First-principles data

When tetragonal GaPaTc2 [P4/mmm] is calculated with r²SCAN, the Vzz(Tc) is -10.2 ×10²¹ V/m², the EFG asymmetry parameter η at the Tc site is 0.47, the absolute value of the nuclear quadrupole coupling constant of technetium is 31.9 MHz, the highest nuclear quadrupole resonance frequency of technetium is 5.23 MHz, the Vzz(Ga) is 2.97 ×10²¹ V/m² and the EFG asymmetry parameter η at the Ga site is 0.00.
We ran r²SCAN on BaPr2ZnO5 [I4/mcm] and found that its Vzz(Ba) is -6.79 ×10²¹ V/m², its EFG asymmetry parameter η at the Ba site is 0.00, its absolute value of the nuclear quadrupole coupling constant of barium is 38.8 MHz, its highest nuclear quadrupole resonance frequency of barium is 19.4 MHz, its Vzz(Zn) is -5.97 ×10²¹ V/m² and its EFG asymmetry parameter η at the Zn site is 0.00.
We ran r²SCAN on trigonal Ag2F9HgRb3 [P-3m1] and found that its Vzz(Ag) is 3.42 ×10²¹ V/m² and its EFG asymmetry parameter η at the Ag site is 0.01.
When orthorhombic Au8CuIn2 [Immm] is calculated with r²SCAN, the Vzz(Cu) is -0.71 ×10²¹ V/m², the EFG asymmetry parameter η at the Cu site is 0.24, the absolute value of the nuclear quadrupole coupling constant of copper is 3.77 MHz, the highest nuclear quadrupole resonance frequency of copper is 1.90 MHz, the Vzz(In) is -6.14 ×10²¹ V/m² and the EFG asymmetry parameter η at the In site is 0.56.
We ran r2SCAN+rVV10 on monoclinic C6H11NO2 [P21/c] and found that its Vzz(N) is -6.66 ×10²¹ V/m², its EFG asymmetry parameter η at the N site is 0.23, its absolute value of the nuclear quadrupole coupling constant of nitrogen is 3.29 MHz and its highest nuclear quadrupole resonance frequency of nitrogen is 2.65 MHz.
When CsScCl3 [P63/mmc] is calculated with r2SCAN+rVV10, the Vzz(Cs) is -0.21 ×10²¹ V/m², the EFG asymmetry parameter η at the Cs site is 0.00, the absolute value of the nuclear quadrupole coupling constant of cesium is 0.018 MHz, the highest nuclear quadrupole resonance frequency of cesium is 0.004 MHz, the Vzz(Sc) is -4.87 ×10²¹ V/m² and the EFG asymmetry parameter η at the Sc site is 0.00.
When V4Cr3Ir [P4/mmm] is calculated with r²SCAN, the Vzz(V) is -0.16 ×10²¹ V/m², the absolute value of the nuclear quadrupole coupling constant of vanadium is 0.195 MHz and the highest nuclear quadrupole resonance frequency of vanadium is 0.041 MHz.
We ran r²SCAN on triclinic Au9In2Zn [P-1] and found that its Vzz(Zn) is 9.96 ×10²¹ V/m², its EFG asymmetry parameter η at the Zn site is 0.17, its absolute value of the nuclear quadrupole coupling constant of zinc is 29.4 MHz, its highest nuclear quadrupole resonance frequency of zinc is 8.76 MHz, its Vzz(In) is 10.9 ×10²¹ V/m² and its EFG asymmetry parameter η at the In site is 0.23.
When monoclinic Br2Ga2I6Pd [C2/m] is calculated with r2SCAN+rVV10, the Vzz(Ga) is 6.29 ×10²¹ V/m², the EFG asymmetry parameter η at the Ga site is 0.81, the absolute value of the nuclear quadrupole coupling constant of gallium is 26.0 MHz, the highest nuclear quadrupole resonance frequency of gallium is 14.3 MHz, the Vzz(Br) is 43.9 ×10²¹ V/m² and the EFG asymmetry parameter η at the Br site is 0.02.
We ran r2SCAN+rVV10 on rhombohedral As2HgNa2Rb2 [R-3m] and found that its Vzz(Rb) is 0.98 ×10²¹ V/m², its EFG asymmetry parameter η at the Rb site is 0.00, its absolute value of the nuclear quadrupole coupling constant of rubidium is 3.16 MHz, its highest nuclear quadrupole resonance frequency of rubidium is 1.58 MHz, its Vzz(Na) is 1.42 ×10²¹ V/m² and its EFG asymmetry parameter η at the Na site is 0.00.
When rhombohedral Ir2Nb3V3 [R32] is calculated with r²SCAN, the Vzz(Nb) is 9.31 ×10²¹ V/m², the EFG asymmetry parameter η at the Nb site is 0.02, the absolute value of the nuclear quadrupole coupling constant of niobium is 72.0 MHz, the highest nuclear quadrupole resonance frequency of niobium is 12.0 MHz and the Vzz(V) is 0.25 ×10²¹ V/m².
We ran r²SCAN on hexagonal I2K4O9 [P63/mmc] and found that its Vzz(I) is 11.9 ×10²¹ V/m², its EFG asymmetry parameter η at the I site is 0.00, its absolute value of the nuclear quadrupole coupling constant of iodine is 198 MHz and its highest nuclear quadrupole resonance frequency of iodine is 59.3 MHz.
When tetragonal Au2In2Mg5Pd [P4/mbm] is calculated with r²SCAN, the Vzz(Pd) is -7.48 ×10²¹ V/m², the EFG asymmetry parameter η at the Pd site is 0.00, the absolute value of the nuclear quadrupole coupling constant of palladium is 119 MHz, the highest nuclear quadrupole resonance frequency of palladium is 35.8 MHz, the Vzz(In) is 5.67 ×10²¹ V/m² and the EFG asymmetry parameter η at the In site is 0.70.
When trigonal AmO8Tc2 [P-3m1] is calculated with r2SCAN+rVV10, the Vzz(Tc) is 6.02 ×10²¹ V/m², the EFG asymmetry parameter η at the Tc site is 0.00, the absolute value of the nuclear quadrupole coupling constant of technetium is 18.8 MHz and the highest nuclear quadrupole resonance frequency of technetium is 3.13 MHz.
When tetragonal Cu4Ge3MgSr2 [P-4m2] is calculated with r²SCAN, the Vzz(Sr) is 2.73 ×10²¹ V/m², the EFG asymmetry parameter η at the Sr site is 0.03, the absolute value of the nuclear quadrupole coupling constant of strontium is 20.1 MHz, the highest nuclear quadrupole resonance frequency of strontium is 3.36 MHz, the Vzz(Mg) is 0.97 ×10²¹ V/m² and the EFG asymmetry parameter η at the Mg site is 0.00.
When monoclinic Ag2Ga6Zn [C2/m] is calculated with r²SCAN, the Vzz(Ag) is 3.63 ×10²¹ V/m², the EFG asymmetry parameter η at the Ag site is 0.02, the Vzz(Zn) is 1.82 ×10²¹ V/m², the EFG asymmetry parameter η at the Zn site is 0.79, the absolute value of the nuclear quadrupole coupling constant of zinc is 5.38 MHz and the highest nuclear quadrupole resonance frequency of zinc is 1.47 MHz.